Calculated properties

crystal & symmetry & lab value & theory & result \\
\hline
rock salt ZrC & Fm-3m, #225 & density = 6.44 g/cm³ (given as specific gravity), cohesive energy = 7.92 eV per atom (cubic, atomization energy from thermochemical data at 298 K) & r2SCAN+rVV10 & density 6.59 g/cm³; energy above competing phases -70 meV/atom; cohesive energy 7.88 eV/atom; states at Fermi level 0.13 per eV per atom \\
NaHoIn$_6$ & Fm-3m, #225 & - & DFT (r2SCAN) & density 7.36 g/cm³; states at Fermi level 0.463 per eV per atom \\
LiBeSb & F-43m & - & DFT (r2SCAN) & shear modulus 36.1 GPa; Young's modulus 88.3 GPa \\
B2 YAu & - & - & DFT (PBEsol) & density of states within about 0.2 eV of the Fermi level 0.609 states/eV per atom; mean Fermi velocity 6.091 10⁵ m/s; shear modulus (Hill average) 32.37 GPa; Young's modulus (Hill average) 87.32 GPa; elastic constant C11 131.3 GPa; elastic constant C12 78.67 GPa \\